First-principles data

Calculations on I4̄2m Cu₂CdGeTe₄(001)/P4̄m2 InGaSb₂(001) [zincblende (100)] with r2SCAN+rVV10 yield a work of separation of 1.06 J/m², a shortest distance across of 2.53 Å and an interface dipole of 0.11 eV.

With r2SCAN+rVV10, we obtain for Pm-3m SrHg(111) on Pm-3m VIr3(111) a work of separation of 2.62 J/m², a shortest distance across of 2.83 Å and a contact potential of -2.31 eV.

Calculations on Fm3̄m ThO₂(111)/R3̄m YOF(0001) with r2SCAN+rVV10 yield a work of separation of 1.49 J/m², a shortest distance across of 2.48 Å and an interface dipole of -0.475 eV.

With r2SCAN+rVV10, we obtain for P6̄m2 TaN(101̄0)/C2 Ni₅Ge₃(100) a work of separation of 2.41 J/m², a shortest distance across of 1.88 Å and a contact potential of 0.60 eV.

Calculations on P1̄ In₄Sn₃O₁₂(011̄)/P3̄m1 SrMg₂N₂(0001) with r2SCAN+rVV10 yield a work of separation of 2.17 J/m², a shortest distance across of 1.89 Å and an interface dipole of 1.84 eV.

With r2SCAN+rVV10, we obtain for I4̄2d CuInTe₂(110)/R3̄c In₅Cl₉(011̄2) a work of separation of 0.261 J/m², a shortest distance across of 2.65 Å and an interface dipole of 0.00584 eV.

With r2SCAN+rVV10, we obtain for Fm3̄m TiN(100)/Fm3̄m LaBi(100) a work of separation of 0.87 J/m², a shortest distance across of 2.70 Å and a contact potential of -1.00 eV.

Calculations on the β-YF3-type YF₃(111)/TiN(001) interface with r2SCAN+rVV10 (remark: this method failed a lab check: a work of adhesion's change between two substrates) yield a work of separation of 0.92 J/m², a work of adhesion (at most twice the metal's surface energy) of 0.92 J/m² and a contact angle of 119 degrees.

With r2SCAN+rVV10, we obtain for Fd3̄m HfW₂(110)/Im3̄m W(110) a work of separation of 5.59 J/m², a shortest distance across of 2.66 Å and a contact potential of -0.878 eV.

Calculations on Fm3̄m HfN(100)/I4/mcm Ni₂B(101) with r2SCAN+rVV10 yield a work of separation of 3.69 J/m², a shortest distance across of 1.99 Å and a contact potential of -2.78 eV.

Calculations on Cmcm ScGe(010)/F4̄3m GaAs(110) with r2SCAN+rVV10 (remark: this method failed a lab check: work of separation) yield a work of separation of 1.41 J/m².

Calculations on Cmcm SrSn(010) on R3m InSe(0001) with r2SCAN+rVV10 (remark: this method failed a lab check: work of separation) yield a work of separation of 0.615 J/m².

Calculations on Pm3̄m TiTc(110)/I4̄2m Cu₂ZnGeS₄(110) with r2SCAN+rVV10 (remark: this method failed a lab check: work of separation) yield a work of separation of 2.87 J/m².

Calculations on I4₁/amd Sn(110)/P6̄m2 MoP(101̄1), lattice match 2 with r2SCAN+rVV10 yield a work of separation of 2.52 J/m², a shortest distance across of 2.76 Å and a contact potential of 0.158 eV.

Calculations on Pnnm In₄Se₃(010)/I4/mmm Ba₂ZnN₂(001) with r2SCAN+rVV10 yield a work of separation of 0.708 J/m², a shortest distance across of 2.14 Å and an interface dipole of 2.50 eV.

Calculations on Im3̄m Nb(110)/Pm3̄m YbHg(110), lattice match 2 with r2SCAN+rVV10 yield a work of separation of 2.57 J/m², a shortest distance across of 2.98 Å and a contact potential of 1.37 eV.

Calculations on I4₁/amd YSi₂(001)/Pm3̄m YB₆(110) with r2SCAN+rVV10 yield a work of separation of 2.37 J/m², a shortest distance across of 2.00 Å and a contact potential of -1.03 eV.

With r2SCAN+rVV10, we obtain for Cmcm LaRh(001)/P6₃mc AlN(101̄0) (remark: this method failed a lab check: work of separation) a work of separation of 2.13 J/m².

With r2SCAN+rVV10, we obtain for the rutile-type RuO₂(100)/Ru(0001) interface a work of separation of 2.92 J/m², a work of adhesion (at most twice the metal's surface energy) of 2.92 J/m², a contact angle of 96 degrees and a spacing of 1.57 Å.

With r2SCAN+rVV10, we obtain for Im3̄m Na(100)/Pm3̄m FeCo(110) a work of separation of 1.41 J/m², a shortest distance across of 2.82 Å and a contact potential of -2.36 eV.

Calculations on P2₁3 PtAl(110)/Pmmn Cu₃Al(100) with r2SCAN+rVV10 yield a work of separation of 3.03 J/m², a shortest distance across of 2.35 Å and a contact potential of -0.04 eV.

With r2SCAN+rVV10, we obtain for P4̄m2 InGaSb₂(100) [zincblende (110)]/F4̄3m SiC(110) a work of separation of 1.75 J/m², a shortest distance across of 2.04 Å and an interface dipole of -0.709 eV.

Calculations on I4̄2d CuGaS₂(110)/Fm3̄m CaF₂(110) with r2SCAN+rVV10 yield a work of separation of 0.771 J/m², a shortest distance across of 1.91 Å and an interface dipole of 2.01 eV.

Calculations on Fm3̄m Na₂O(110)/P4̄3m Cu₃NbSe₄(110) with r2SCAN+rVV10 yield a work of separation of 1.00 J/m², a shortest distance across of 1.82 Å and an interface dipole of -2.15 eV.

Calculations on Na(110) on ZrO2(001) (baddeleyite structure) with r2SCAN+rVV10 (remark: this method failed a lab check: a work of adhesion's change between two substrates) yield a work of separation of 0.82 J/m², a work of adhesion (at most twice the metal's surface energy) of 0.53 J/m² and a contact angle of 0 degrees.

With r2SCAN+rVV10, we obtain for Fm3̄m Pt(111)/Fm3̄m ZrC(100) a work of separation of 3.55 J/m², a shortest distance across of 2.08 Å and a contact potential of 1.76 eV.

With r2SCAN+rVV10, we obtain for P63/mmc Zr(0001) on Cmcm YSi(001), fit 4 a work of separation of 2.68 J/m², a shortest distance across of 2.73 Å and a contact potential of 1.18 eV.

Calculations on R3̄ CrCl₃(0001)/Fm3̄m MgO(100) with r2SCAN+rVV10 yield a work of separation of 0.32 J/m², a shortest distance across of 3.05 Å and an interface dipole of -0.04 eV.

With r2SCAN+rVV10, we obtain for P63/mmc TiSe(10-10) on P213 CoSi(100) a work of separation of 1.66 J/m², a shortest distance across of 2.25 Å and a contact potential of -0.63 eV.

With r2SCAN+rVV10, we obtain for R3̄c Cr₂O₃(0001)/R3̄c Ga₂O₃(0001) a work of separation of 3.44 J/m², a shortest distance across of 2.03 Å and an interface dipole of -0.200 eV.

Calculations on I4/mmm MoSi₂(001)/P3̄m1 Ta₂C(0001) with r2SCAN+rVV10 yield a work of separation of 4.93 J/m², a shortest distance across of 2.41 Å and a contact potential of -0.455 eV.

Calculations on Fm3̄m LiCl(100)/F4̄3m BN(100) with r2SCAN+rVV10 yield a work of separation of 1.16 J/m², a shortest distance across of 1.96 Å and an interface dipole of -0.714 eV.